Computed values

1. orthorhombic Hf3Ga4 (Cmcm): r2SCAN meta-GGA E_hull 51 meV/atom, cohesive energy (E_coh) 4.87 eV atom⁻¹, Fermi-level density of states 0.43 per eV per atom, unenhanced Sommerfeld coefficient γ 7.07 mJ/(mol K²), mass density 10.82 g/cm3, SOC-corrected formation energy -0.522 eV atom⁻¹
2. ZrCo3B (Pm-3m): PBEsol+DMFT γ 2.195 mJ/(mol K²)
3. orthorhombic AgInZrS4 (Imma): r2SCAN meta-GGA CV,m at 50 K 53.9 J/(mol K), CV,m at 100 K 102.9 J/(mol K), CV,m at 200 K 147.7 J/(mol K), CV,m at 298 K 161.0 J/(mol K), CV,m at 600 K 170.8 J/(mol K), CV,m at 1000 K 173.6 J/(mol K)
4. ZrMn4P2 (P42/mnm): r2SCAN meta-GGA E_hull 39 meV/atom, cohesive energy (E_coh) 4.31 eV atom⁻¹, Fermi-level density of states 0.67 per eV per atom, unenhanced Sommerfeld coefficient γ 10.99 mJ/(mol K²), mass density 6.71 g/cm3
5. amorphous Co71Ta20Zr9: r2SCAN meta-GGA (remark: a learned potential made the glass) S_vib(300 K) 3.99 k_B per atom, zero-point vibrational energy 31.9 meV/atom
6. rhombohedral RhPd3Pt3 (R-3): r2SCAN meta-GGA E_hull 24 meV/atom, cohesive energy (E_coh) 4.98 eV atom⁻¹, Fermi-level density of states 1.17 per eV per atom, unenhanced Sommerfeld coefficient γ 19.25 mJ/(mol K²), mass density 15.95 g/cm3, SOC-corrected formation energy -0.015 eV atom⁻¹
7. PuRh3 (Pm-3m): r2SCAN meta-GGA E_hull 0.0 meV/atom, cohesive energy (E_coh) 5.41 eV atom⁻¹, Fermi-level density of states 0.83 per eV per atom, unenhanced Sommerfeld coefficient γ 7.80 mJ/(mol K²), mass density 14.15 g/cm3, SOC-corrected formation energy -0.579 eV atom⁻¹ [measured: formation enthalpy = -198 kJ/mol (298 K, Knudsen effusion mass spectrometry)]
8. PdIn with Cu substituted for 1 of the 10 Pd atoms and Sb for 4 of the 10 In atoms: r2SCAN meta-GGA (remark: it fails the test of stability) relative formation volume -10.89 %, formation enthalpy -0.3802 eV/atom, reaction energy for formation from competing phases 0.1065 eV/atom
9. orthorhombic Rb2CuTaTe2Se2 (Fdd2): r²SCAN+rVV10, harmonic band-edge frequency ratio f_upper/f_lower of the first phononic bandgap calculated with r2SCAN (1 if no gap exists) 1.21, zero-point energy (r2SCAN) 20.6 meV/atom, vibrational contribution to the entropy at 298 K using the r²SCAN functional 373.6 J/(mol K)
10. orthorhombic Ni3Cu5 (Fmmm): PBEsol+DMFT γ 23.616 mJ/(mol K²)
11. Ho (Fm-3m): r2SCAN meta-GGA Fermi-level density of states 1.36 per eV per atom, unenhanced Sommerfeld coefficient γ 3.20 mJ/(mol K²), mass density 8.86 g/cm3 [measured: Ho (P63/mmc): Sommerfeld coefficient = 2.1 mJ/(mol K²), density = 8.8 g/cm³ (298 K)]
12. Mg2VO3(PO4) (Cm): r2SCAN meta-GGA CV,m at 50 K 21 J/(mol K), CV,m at 100 K 69 J/(mol K), CV,m at 200 K 143 J/(mol K), CV,m at 298 K 186 J/(mol K), CV,m at 600 K 241 J/(mol K), CV,m at 1000 K 261 J/(mol K)
13. RuCoNi2Si8 (R-3m), at 9 GPa: PBEsol+DMFT γ 6.70 mJ/(mol K²)
14. Y5GaS4 (I4/m), element: Y: r²SCAN, harmonic, at constant volume isochoric heat capacity at 298 K from r2SCAN harmonic lattice dynamics 232 J/(mol K)
15. tetragonal YBiV2O8 (I-4m2): PET-OMAD-S (machine-learned potential) mean linear expansion coefficient α at 300 K 5.472 10⁻⁶/K, basal-plane linear expansion coefficient α⊥ at 300 K 3.561 10⁻⁶/K, linear thermal expansion coefficient parallel to the c axis at 300 K 9.293 10⁻⁶/K, Grüneisen γ(300 K) 0.864, Cp at 300 K 230.2 J/(mol K), entropy at 298.15 K 260.4 J/(mol K)
16. purpurite (manganese(III) phosphate) (MnPO4): r²SCAN+U CV,m at 50 K 10.2 J/(mol K), CV,m at 100 K 34.8 J/(mol K), CV,m at 200 K 73.2 J/(mol K), CV,m at 298 K 96.6 J/(mol K), CV,m at 600 K 129.6 J/(mol K), CV,m at 1000 K 141.6 J/(mol K)
17. tetragonal MgAg2Sn (P4/mmm): DFT (PBEsol) lowest ω_opt(Γ) (< 0 if imaginary) 76.46 cm^-1, mean linear expansion coefficient α at 300 K 22.32 10⁻⁶/K, Grüneisen γ(300 K) 2.508, Cp at 300 K 102.40 J/(mol K), entropy at 298.15 K 173.32 J/(mol K)
18. orthorhombic Sr5LaMg6 (Immm): r2SCAN meta-GGA E_hull 41 meV/atom, cohesive energy (E_coh) 1.98 eV atom⁻¹, Fermi-level density of states 0.90 per eV per atom, unenhanced Sommerfeld coefficient γ 25.4 mJ/(mol K²), mass density 2.78 g/cm3
19. monoclinic TaVPd10 (C2/m): PBEsol+DMFT γ 56.26 mJ/(mol K²)
20. orthorhombic BaPdPtIn5 (Imm2): r2SCAN meta-GGA E_hull 1 meV/atom, cohesive energy (E_coh) 3.61 eV atom⁻¹, Fermi-level density of states 0.28 per eV per atom, unenhanced Sommerfeld coefficient γ 5.28 mJ/(mol K²), mass density 8.59 g/cm3, SOC-corrected formation energy -0.626 eV atom⁻¹
21. monoclinic Hf3CSe3 (P2_1/m): r2SCAN meta-GGA E_hull 29 meV/atom, cohesive energy (E_coh) 6.28 eV atom⁻¹, Fermi-level density of states 0.20 per eV per atom, unenhanced Sommerfeld coefficient γ 3.36 mJ/(mol K²), mass density 9.58 g/cm3, SOC-corrected formation energy -1.381 eV atom⁻¹
22. Ca2IrZn3Ge4 (P-4m2): r2SCAN meta-GGA E_hull 95 meV/atom, cohesive energy (E_coh) 3.51 eV atom⁻¹, Fermi-level density of states 0.37 per eV per atom, unenhanced Sommerfeld coefficient γ 8.7 mJ/(mol K²), mass density 6.76 g/cm3, SOC-corrected formation energy -0.382 eV atom⁻¹
23. monoclinic Cs3VO(CO3)(O2)2 (Cm): r2SCAN meta-GGA phonon contribution to the entropy (T = 50 K) 69 J/(mol K), phonon contribution to the entropy (T = 100 K) 151 J/(mol K), phonon contribution to the entropy (T = 200 K) 273 J/(mol K), phonon contribution to the entropy (T = 298 K) 361 J/(mol K), phonon contribution to the entropy (T = 600 K) 547 J/(mol K), phonon contribution to the entropy (T = 1000 K) 701 J/(mol K)
24. rhombohedral Ti3CoS6 (R-3): PBEsol+DMFT γ 31.28 mJ/(mol K²) [measured: Co0.3333TiS2 (alloy): Sommerfeld coefficient = 30 mJ/(mol K²)]
25. amorphous Si78P12La10 oxide: r²SCAN+rVV10 (remark: a learned potential made the glass) S_vib(300 K) 1.84 k_B per atom, zero-point vibrational energy 101 meV/atom
26. trigonal La4Ir2I3 (P-3m1): a learned potential, harmonic, at constant volume, without any electrons' part, on a structure that the potential relaxed and DFT didn't constant-volume heat capacity CV at 298 K (MLIP, harmonic approximation) 220.5 J/(mol K)
27. tetragonal Ti5Tc4Cu (P4/mmm): r2SCAN meta-GGA E_hull 17 meV/atom, cohesive energy (E_coh) 5.71 eV atom⁻¹, Fermi-level density of states 0.83 per eV per atom, unenhanced Sommerfeld coefficient γ 19.5 mJ/(mol K²), mass density 7.83 g/cm3
28. Tl2PdCl4 (P4/mmm): r²SCAN+rVV10 CV,m at 50 K 86.1 J/(mol K), CV,m at 100 K 127.4 J/(mol K), CV,m at 200 K 157.5 J/(mol K), CV,m at 298 K 166.6 J/(mol K), CV,m at 600 K 172.2 J/(mol K), CV,m at 1000 K 173.6 J/(mol K)
29. CoGaGe2 (P-3m1): r²SCAN, harmonic band-edge frequency ratio f_upper/f_lower of the first phononic bandgap calculated with r2SCAN (1 if no gap exists) 1.09, zero-point energy (r2SCAN) 33.0 meV/atom, vibrational contribution to the entropy at 298 K using the r²SCAN functional 126.8 J/(mol K)
30. Ti3V, (110)-oriented film, film thickness ~11 Å: PBEsol+DMFT γ 17.672 mJ/(mol K²)
31. orthorhombic Ca4HfAs4 (P2_12_12_1): PET-MAD, harmonic, on a structure that the potential relaxed and DFT didn't edge ratio ν_high/ν_low of the lowest-lying vibrational band gap predicted by an ML potential (1 for a gapless spectrum) 1, zero-point energy from a machine-learned potential 27.8 meV/atom, harmonic lattice entropy at 298 K from ML force field phonons 326.7 J/(mol K)
32. Ca3CoC4 (C2/m): PBEsol+DMFT γ 18.296 mJ/(mol K²)